PET-OMat-S (machine-learned potential) gives VMoF6 in R-3 a cell volume (hexagonal axes, 24 atoms) of 352.3 Å³ and a volume per atom of 14.68 Å³. GGA-PBE gives Tb9V3RePd in Pm, monoclinic a cell volume (Z = 2) of 701.7 Å³. GGA-PBEsol predicts that Pt5Ge in P-1, triclinic has a cell volume (6 atoms) of 90.44 Å³. PET-MAD-S 1.6 (machine-learned potential) gives ZnHfN2 in I41/amd, tetragonal a cell volume of 179.8 Å³ and a number of atoms in the cell of 16. r²SCAN predicts that Pb2Sn2MgTe5 in R3m, rhombohedral has a cell volume (hexagonal axes, 30 atoms) of 966.8 Å³. r²SCAN gives Ag3Cu3Sn2 in Pmm2, orthorhombic a cell volume (8 atoms) of 132.4 Å³. GGA-PBEsol predicts that Li2SO4·H2O in P21, monoclinic has a cell volume (Z = 2) of 206.8 Å³ and a volume per atom of 10.34 Å³. HSE predicts that NbTa2C2 in R-3m, rhombohedral has a cell volume (hexagonal axes) of 190.1 Å³, a number of formula units Z of 3 and a volume per atom of 12.67 Å³.